{"formula": "WC-type ZrSe (10-10)", "case": "top layer Zr, then Se and, on the other side, top layer Se, then Zr", "xc": "r2SCAN", "mean surface energy γ [J/m2]": 1.49, "mean tensile surface stress averaged over in-plane directions [N/m]": 1.8}
{"formula": "CdZnSeS (10-10)", "sg": "P3m1", "case": "top layer ZnS, then CdSe, from the bulk band edges", "xc": "HSE06", "E_vac − E_VBM [eV]": 6.61}